r2SCAN run on RbLiO (Pnma) finished: elastic constant (C11) = 72.5 GPa, elastic constant (C12) = 4.9 GPa, elastic constant (C13) = 29.2 GPa, elastic constant (C22) = 116 GPa, elastic constant (C23) = 10.7 GPa, elastic constant (C33) = 43.8 GPa
r2SCAN run on Zr₂AuGe₂ (P4/mbm) finished: elastic constant (C11) = 178 GPa, elastic constant (C12) = 123 GPa, elastic constant (C13) = 109 GPa, elastic constant (C33) = 199 GPa, elastic constant (C44) = 100 GPa, elastic constant (C66) = 66.8 GPa
r2SCAN+rVV10 run on C₂H₈ClN₅O (P-1) finished: elastic constant (C11) = 54.8 GPa, elastic constant (C12) = 1.7 GPa, elastic constant (C13) = 15.7 GPa, elastic constant (C22) = 27.5 GPa, elastic constant (C23) = 8.2 GPa, elastic constant (C33) = 52.7 GPa
r2SCAN run on ZrTiO4 (P1) finished: elastic constant (C24) = -2.7 GPa, elastic constant (C25) = -15.7 GPa, elastic constant (C26) = 19.1 GPa, elastic constant (C34) = 18.9 GPa, elastic constant (C35) = -1.4 GPa, elastic constant (C36) = 9.6 GPa
r2SCAN run on Bi₂CuO₃(SO₄) (C2/c) finished: elastic constant (C44) = 12.3 GPa, elastic constant (C55) = 42.5 GPa, elastic constant (C66) = 22.8 GPa, elastic constant (C15) = 14.8 GPa, elastic constant (C25) = 6.2 GPa, elastic constant (C35) = -5.5 GPa
r2SCAN run on LaYIrZn (F-43m) finished: elastic constant (C11) = 133 GPa, elastic constant (C12) = 66.5 GPa, elastic constant (C44) = 25.0 GPa
r2SCAN+rVV10 run on C₂₂H₂₈N₂O₂S₂ (C2) finished: elastic constant (C11) = 17.8 GPa, elastic constant (C12) = 9.9 GPa, elastic constant (C13) = 9.6 GPa, elastic constant (C22) = 16.7 GPa, elastic constant (C23) = 8.1 GPa, elastic constant (C33) = 17.1 GPa
r2SCAN run on Mg2Co3Sb (R-3m) finished: elastic constant (C11) = 195 GPa, elastic constant (C12) = 68.8 GPa, elastic constant (C13) = 53.5 GPa, elastic constant (C33) = 202 GPa, elastic constant (C44) = 57.6 GPa, elastic constant (C14) = 12.4 GPa
r2SCAN run on ScMgCu₄In₂ (P4/mmm) finished: elastic constant (C11) = 182 GPa, elastic constant (C12) = 29.2 GPa, elastic constant (C13) = 84.8 GPa, elastic constant (C33) = 130 GPa, elastic constant (C44) = 71.6 GPa, elastic constant (C66) = 19.6 GPa
r2SCAN run on NiCu3 (P63/mmc) finished: elastic constant (C11) = 257 GPa, elastic constant (C12) = 165 GPa, elastic constant (C13) = 112 GPa, elastic constant (C33) = 317 GPa, elastic constant (C44) = 50.6 GPa
r2SCAN run on Ti3Al5 (Pmmm) finished: elastic constant (C11) = 205 GPa, elastic constant (C12) = 76.7 GPa, elastic constant (C13) = 75.2 GPa, elastic constant (C22) = 201 GPa, elastic constant (C23) = 66.7 GPa, elastic constant (C33) = 216 GPa
r2SCAN run on Ti₃NbC₂ (R-3m) finished: elastic constant (C11) = 327 GPa, elastic constant (C12) = 102 GPa, elastic constant (C13) = 79.4 GPa, elastic constant (C33) = 269 GPa, elastic constant (C44) = 18.3 GPa, elastic constant (C14) = 39.9 GPa